Within r²SCAN, CaSnO3 (Imma) is found to have a calculated energy gap of 3.03 eV. Measurements on CaSnO3 (orthorhombic perovskite, Pnma) find a band gap of 4.4 eV. TlBiTe2 (P-3m1) was studied in HSE06, where its calculated energy gap equals 0.60 eV. Ca2MgAs2 (Cmc21) was studied in HSE06, where its calculated energy gap equals 1.89 eV. Within HSE06, Al2(BO3)F3 (R32) is found to have a calculated energy gap of 9.02 eV. zinc-blende GaAs (F-43m) (-4.5% biaxial strain in the (111) plane, other dimensions held) was studied in r²SCAN+rVV10, where its calculated energy gap equals 1.17 eV. Measurements on unstrained GaAs (zincblende, F-43m) find a band gap of 1.43 eV. Within HSEsol, K2PtBr6 (P21/c) is found to have a calculated energy gap of 2.47 eV. Na2CdSnS4 (I-42m) was studied in r²SCAN, where its calculated energy gap equals 1.96 eV. Mg2PI (R-3m) was studied in HSE06@PBE, where its calculated energy gap equals 1.63 eV. Within HSE06, CuAlTe2 (Pna21) is found to have a calculated energy gap of 2.16 eV. When CuAlTe2 (chalcopyrite, I-42d) is measured, the band gap is 2.06 eV (300 K). Within r²SCAN+U, Cs2Fe2V2O9 (P-3m1) is found to have a calculated energy gap of 2.96 eV. cubic Rb2S (under an applied pressure of 2 GPa) was studied in HSE06, where its calculated energy gap equals 3.25 eV. Within r²SCAN, LiCaC2N (C2/m) (without spin polarization) is found to have a calculated energy gap of 2.95 eV.